Simulation summary

compound & symmetry & system & method & remark & result \\
\hline
KSmS$_{2}$ (10$\bar{1}$1)/Si (100) interface, coincidence cell 4 & - & - & r2SCAN+rVV10 & - & interfacial work of separation 1.09 J/m²; shortest nearest-neighbor distance across the interface 2.21 angstrom; interface dipole potential -2.11 eV \\
CsCrV2O7 & P2/c & - & r2SCAN+U & - & E_above_hull 14 meV per atom; mass density 4.52 g/cm^3 \\
MgCd$_{4}$Te$_{5}$ & R3m, No. 160 & p-type conduction & HSE06 + SOC & - & Seebeck coefficient α for a doping density of 1e+18/cm³ at 900 K 602 μV K⁻¹; Seebeck coefficient α for a doping density of 1e+19/cm³ at 900 K 405 μV K⁻¹; Seebeck coefficient α for a doping density of 1e+20/cm³ at 900 K 219 μV K⁻¹; Seebeck coefficient α for a doping density of 1e+21/cm³ at 900 K 84 μV K⁻¹ \\
I-42d CuInS2(110) on P-4m2 InGaP2(100) [zincblende (110)] & - & - & r2SCAN+rVV10 with HSE06 band edges & not checked against measurements & valence band step from InGaP$_{2}$ to CuInS$_{2}$ -0.11 eV; conduction band step from InGaP$_{2}$ to CuInS$_{2}$ -0.70 eV \\
NaCoGaF6 & P-31c & - & r2SCAN+U & - & m$_{n}$* parallel to the (001) plane 9.8 m₀ \\
Rb$_{2}$Ni(CO$_{3}$)$_{2}$ & R$\bar{3}$m, No. 166 & - & r2SCAN+U & - & NN C–O separation 1.29 angstrom; NN Ni–O separation 2.10 angstrom; NN Rb–O separation 2.82 angstrom \\
InSb (110) on a Pb$_{2}$O$_{3}$ (100) substrate & - & - & r2SCAN+rVV10 with HSE06 band edges & - & valence band step from Pb$_{2}$O$_{3}$ to InSb 1.85 eV; conduction band step from Pb$_{2}$O$_{3}$ to InSb -0.04 eV \\
Ta$_{2}$OsB$_{2}$ & P4/mnc, No. 128 & - & DFT (r2SCAN) & - & EFG V$_{zz}$ (Ta) -10.9 ×10²¹ V/m²; modulus of the tantalum nuclear quadrupole coupling e²Qq/h 832 MHz; position of the highest-frequency peak in the tantalum NQR spectrum 171 MHz; EFG V$_{zz}$ (B) -0.35 ×10²¹ V/m² \\
C$_{8}$H$_{8}$Br$_{4}$ & P2$_{1}$/c, No. 14 & +0.75% equibiaxial strain in (001) & HSE06+D3 & - & CBM effective mass 2.18 m₀ \\
CuGaTe1.5S0.5 & I-42d & random alloy & hybrid DFT (HSE06) & - & calculated band gap 1.19 eV \\
Zr$_{4}$B$_{2}$TeSe & P$\bar{6}$m2, No. 187 & - & DFT (r2SCAN) & - & atomic volume 18.5 A^3/atom \\
TlCuNpTe$_{3}$ & Cmcm, No. 63 & - & r2SCAN+rVV10 & - & E_above_hull 7 meV per atom; energy of cohesion 3.86 eV atom⁻¹; mass density 8.05 g/cm^3; formation energy per atom including spin-orbit coupling -0.676 eV atom⁻¹ \\